Calculated properties

formula & symmetry & system & theory & bulk elastic modulus [GPa] \\
\hline
ordered Ba$_{0.5}$Sr$_{0.5}$AuAs & P$\bar{3}$m1 & - & r²SCAN+rVV10 & 64 \\
Ga1 In1 S3 & P6$_{1}$ & - & DFT (r2SCAN) & 32 \\
In1 Mg4 Sn3 & Pmmm & - & DFT (r2SCAN) & 50 \\
Li2 Mn3 O10 Rh2 & I4$_{1}$ & - & r²SCAN+U & 128 \\
Co1 Fe5 Ni4 & P4/m & - & DFT (PBEsol) & 200 \\
Fr2 H4 Ni1 & I4/mmm & keeping the Fr$_{2}$PtH$_{4}$ lattice & DFT (r2SCAN) & 10 \\
Cu2Au6Ge & C2/m & - & DFT (r2SCAN) & 134 \\
As4 Co1 Ni3 Y2 & P$\bar{4}$m2 & - & DFT (r2SCAN) & 131 \\